Calculated properties

[r2SCAN] Co6Ga19 (C2/m, no. 12): total magnetic moment per formula unit = 0.00 μ_B
[r2SCAN] Mg3N4W (Pm, no. 6): total magnetic moment per formula unit = 0.00 μ_B
[r2SCANh] Co2KSe3 (Cmcm, no. 63) (remark: the magnetic order is undecided): magnetic moment per formula unit = 0.00 μB
[LDA] V3GaO6 (R3) (remark: another spin order may be lower): total magnetic moment per formula unit = 6.03 μB
[r2SCAN] La2O8S2Ta3 (Pnnm, no. 58): total spin moment = 0.00 μB per formula unit
[r2SCAN] AcBiTe (P4/nmm): magnetic moment = 0.00 μB per formula unit
[r2SCAN] Al4FeHfIn (P4/mmm, no. 123): magnetic moment = 0.00 μB/formula unit
[r2SCAN+rVV10] Cs2PdI5Br (I4mm): magnetic moment per formula unit = 0.00 μB
[r2SCAN] AlPd6Ta (P4/mmm, no. 123): net moment per formula unit = 0.00 μB
[r2SCAN] tetragonal Ge2O7Tm2 (remark: 4f moments left out): magnetic moment = 0.00 μB/formula unit
[r2SCAN] As2Na2OTi2 (I4/mmm, no. 139): net magnetic moment = 0.00 μB per formula unit
[r2SCAN] Ru3W (P63/mmc, no. 194): total spin moment per formula unit = 0.00 μB